r²SCAN gives CsK3F4 in Pm-3m a net magnetic moment of 0.00 μB/formula unit.